{"compound": "iron gold oxide (FeAuO3)", "space_group": "Pnma", "method": "r2SCAN+U", "volume [Å³ per atom]": 11.6}
{"compound": "K6AgSn2 intermetallic", "space_group": "R-3m", "method": "DFT-r2SCAN", "volume [Å³ per atom]": 40.7}
{"compound": "Rb3PmSb2Te6", "space_group": "C2/m", "method": "r2SCAN+rVV10", "volume [Å³ per atom]": 37.5}
{"compound": "BaSiTe3", "space_group": "C2/m", "method": "DFT-PBEsol", "volume [Å³ per atom]": 34.3}